Formula & Space group & Case & Theory & Result \\
\hline
Sn$_{3}$HgSbP & P2$_{1}$/m, #11 & - & r2SCAN+rVV10 & density 7.26 g/cm³; energy above competing phases 83 meV/atom; cohesive energy 2.86 eV/atom; states at Fermi level 0.30 per eV per atom \\
Lu$_{4}$Ca$_{3}$O$_{9}$ & R3, #146 & at a temperature of 600 K & r2SCAN & lattice thermal conductivity 1.9 W/(m K); isotopically pure lattice thermal conductivity 1.9 W/(m K); lattice thermal conductivity in 100 nm grains 1.6 W/(m K); lattice thermal diffusivity 0.71 mm²/s; isochoric heat capacity 2.73 MJ/(m³ K); heat capacity weighted anharmonic linewidth percent of frequency 7.5 \\
NaSc2HfO2N2 & R-3m & - & r2SCAN+rVV10 & bulk modulus 162 GPa \\
thorium zirconium fluoride ThZr₂F₁₂ & No. 12 & negative charge carriers (e⁻) & HSE06 + SOC & highest power factor over relaxation time (300 K) 4.3 ×10¹⁰ W/(m K² s); highest power factor over relaxation time (600 K) 4.7 ×10¹⁰ W/(m K² s); highest power factor over relaxation time (900 K) 4.4 ×10¹⁰ W/(m K² s) \\
BaMg2Pt2 & I4/mmm & - & r2SCAN & shear modulus 29.4 GPa; Young's modulus 77.3 GPa; Poisson ratio 0.32; density 8.41 g/cm³; hydrostatic bulk modulus 69.4 GPa; universal anisotropy index 0.11 \\
Li$_{2}$BH$_{6}$N & R$\bar{3}$, #148 & - & r2SCAN & mean phonon frequency (Li) 342 cm-1; mean phonon frequency (B) 575 cm-1; mean phonon frequency (N) 448 cm-1; mean phonon frequency (H) 1408 cm-1 \\
Mn$_{2}$CaAs$_{2}$ & P$\bar{3}$m1, #164 & - & r2SCAN & percent change of axes for 1 percent of volume (a) 0.32; percent change of axes for 1 percent of volume (c) 0.37 \\
FeCeC$_{2}$ & Cc, #9 & - & r2SCAN & bulk modulus 142 GPa \\
Ga$_{2}$PdHf & P4/mmm, #123 & - & r2SCAN & electrons per atom (filled shells, Hf 5d) 3.2; band centre from the Fermi level (filled shells, Hf 5d) -2.63 eV; electrons per atom (filled shells, Pd 4d) 9.2; band centre from the Fermi level (filled shells, Pd 4d) -3.52 eV; electrons per atom (filled shells, Ga 4s) 1.1; band centre from the Fermi level (filled shells, Ga 4s) -6.68 eV \\
SnZn$_{2}$Sr$_{2}$Si & P$\bar{6}$m2, #187 & - & r2SCAN & shear modulus 35.0 GPa; Young's modulus 84.6 GPa; Poisson ratio 0.21; density 4.80 g/cm³; hydrostatic bulk modulus 46.1 GPa; universal anisotropy index 0.42 \\
Fe5Co3 & Pmmm & - & r2SCAN & log moment slope with log volume 0.42; hydrostatic bulk modulus 198 GPa \\
ZnPd & Cmmm, #65 & (001) face & r2SCAN & surface energy 1.44 J/m2 \\
Nb$_{3}$HfO$_{6}$ & R$\bar{3}$, #148 & carbon substituting for oxygen (CO), frac. coords [0.02, 0.2, 0.67], Wyckoff symbol 18f & HSE06 & transition level above valence band (-1/-2) 1.06 eV; transition level below conduction band (-1/-2) 0.95 eV \\
ZrBa$_{6}$S$_{8}$ & Fm$\bar{3}$m, #225 & - & r2SCAN+rVV10 & bulk modulus 45 GPa \\
VGeP & P4/nmm, #129 & - & HSE06 & energy of formation -0.37 eV/atom \\
ZnCaBaAs$_{2}$ & Cmc2$_{1}$, #36 & - & r2SCAN+rVV10 & bulk modulus 50 GPa \\